We ran r2SCAN+rVV10 on PbSiAs2 (I-42d, no. 122) and found that its unit-cell volume (Z = 4) is 394.4 Å³.
We ran r²SCAN on Zr3TaC4 (Cmmm) and found that its unit-cell volume is 200.0 Å³ and its number of formula units Z is 2.
When B2 RhGa (Pm-3m) is calculated with HSE06, the unit-cell volume (Z = 1) is 26.96 Å³.
We ran PET-MAD-S 1.6 (machine-learned potential) on Li3K3PAs (R3m, no. 160) and found that its unit-cell volume (hexagonal axes) is 657.3 Å³ and its number of formula units Z is 3.